DFT results

1. Al2 Ga1 N3 (No. 12): CHGNet 0.3.0 (machine-learned potential) unit-cell volume (Z = 4) 214.8 Å³, volume per atom 8.950 Å³
2. MgIr2Si2 (I4/mmm): r²SCAN unit cell volume 157.4 Å³, number of atoms in the cell 10
3. LiNbO3-type ZnTiO3 (R3c): WC cell volume (hexagonal axes, 30 atoms) 307.6 Å³
4. Ba1 Y4 Zn5 (No. 123): r²SCAN conventional cell volume 243.6 Å³, number of atoms in the cell 10
5. Hg1 Pd6 Ti1 (No. 123): r²SCAN volume of the unit cell 123.8 Å³, number of formula units Z 1, volume per atom 15.47 Å³
6. greenockite (cadmium(II) sulfide): r²SCAN unit cell volume (Z = 2) 101.9 Å³
7. C1 Sn11 (No. 156): GFN1-xTB (tight binding) cell volume 365.2 Å³, number of formula units Z 1
8. Mo1 Ta6 (No. 139): EAM (force field) unit cell volume (14 atoms) 246.7 Å³
9. Li1 O2 Ta1 (No. 194): r²SCAN volume of the unit cell (Z = 2) 75.84 Å³, volume per atom 9.480 Å³
10. elemental silver: GGA-PBE unit cell volume 71.19 Å³, number of atoms in the cell 4
11. Al3 Fe1 Ni3 Zn1 (No. 99): WC unit cell volume 93.59 Å³, number of formula units Z 1
12. Al2 Ti1 (No. 65): GGA-PBEsol volume of the unit cell 186.8 Å³, number of formula units Z 4